DFT results

compound & functional & conventional cell volume [Å³] & number of atoms in the cell & volume per atom [Å³] \\
\hline
Rh2O3(II)-type indium oxide & MACE-MPA-0 (machine-learned potential) & 256.2 & 20 & 12.81 \\